Simulation summary

According to r²SCAN+U, UNb2O6 [#12] has a U 6d PDOS per atom integrated over occupied states of 1.3, a barycentre of the filled part of the U 6d band referenced to the valence band edge E_v of -5.68 eV, a U 5f PDOS per atom integrated over occupied states of 2.7, a barycentre of the filled part of the U 5f band referenced to the valence band edge E_v of -1.43 eV, a Nb 4d PDOS per atom integrated over occupied states of 2.8 and a barycentre of the filled part of the Nb 4d band referenced to the valence band edge E_v of -4.49 eV.
At the DFT (r2SCAN) level, Zn2VO3(PO4) [#8] shows an O 2p PDOS per atom integrated over occupied states of 5.0 and a barycentre of the filled part of the O 2p band referenced to the valence band edge E_v of -2.99 eV.